{"compound": "C1 Cl2 N2 S2", "space_group": "P21/m", "method": "r²SCAN+D4", "D_calc [g/cc]": 2.20, "decomposition energy (negative if stable) [meV atom⁻¹]": 234}
{"compound": "stannite CuZn2GaS4", "method": "a model fitted to full electron-phonon transport (PBEsol, on bands fitted to HSE06's)", "peak directionally averaged thermoelectric power factor for electrons, predicted by a model fit to full matrix elements [μW/(cm K²)]": 5.9}
{"compound": "Cu1 Li8 O24 Ta7", "space_group": "P1", "method": "HSE06", "computed band gap [eV]": 1.59}
{"compound": "orthorhombic Ag2SO4", "space_group": "Fddd", "system": "free holes", "method": "r²SCAN+SOC", "S at carrier concentration 1e+18 cm⁻³ and T = 300 K [μV K⁻¹]": 691, "S at carrier concentration 1e+19 cm⁻³ and T = 300 K [μV K⁻¹]": 494, "S at carrier concentration 1e+20 cm⁻³ and T = 300 K [μV K⁻¹]": 300, "S at carrier concentration 1e+21 cm⁻³ and T = 300 K [μV K⁻¹]": 127}